{"compound": "TlKIn2O2", "space_group": "Cm", "method": "DFT-r2SCAN", "cell volume V [Å³]": 271.3, "number of formula units Z": 2, "volume per atom [Å³]": 22.61}
{"compound": "Ti₃NbIr₂", "space_group": "P4mm, No. 99", "method": "DFT-r2SCAN", "cell volume V [Å³]": 93.90, "number of formula units Z": 1}
{"compound": "Hf₂VN₃", "space_group": "I4/mmm, No. 139", "method": "DFT-PBEsol", "cell volume V [Å³]": 127.3, "number of formula units Z": 2}
{"compound": "LiAgO2", "space_group": "C2/c", "method": "DFT-PBEsol", "cell volume V (Z = 4) [Å³]": 185.1}
{"compound": "TiCoCu", "space_group": "Cmcm, No. 63", "method": "BEEF-vdW", "cell volume V (12 atoms) [Å³]": 154.3}
{"compound": "In₂AlP₃", "space_group": "I4̄m2, No. 119", "method": "DFT-HSE06", "cell volume V (Z = 2) [Å³]": 285.7}
{"compound": "Na₃Sn₂ClF₆", "space_group": "R3̄c, No. 167", "method": "DFT-r2SCAN", "cell volume V (hexagonal axes) [Å³]": 1219, "number of formula units Z": 6}
{"compound": "MgSc₄Se₅", "space_group": "I4/m, No. 87", "method": "DFT-r2SCAN", "cell volume V [Å³]": 408.0, "number of atoms in the cell": 20, "volume per atom [Å³]": 20.40}
{"compound": "Sc2Re", "space_group": "Fd-3m", "method": "DFT-r2SCAN", "cell volume V [Å³]": 1917, "number of atoms in the cell": 96}
{"compound": "BaMg₂Bi₂", "space_group": "P3̄m1, No. 164", "method": "r2SCAN+rVV10", "cell volume V (Z = 1) [Å³]": 169.8, "volume per atom [Å³]": 33.96}
{"compound": "SiB₄CP₄", "space_group": "Cm, No. 8", "method": "r2SCAN+rVV10", "cell volume V (80 atoms) [Å³]": 908.8}
{"compound": "Y₂InSn₃", "space_group": "Amm2, No. 38", "method": "optB86b-vdW", "cell volume V (Z = 2) [Å³]": 308.0}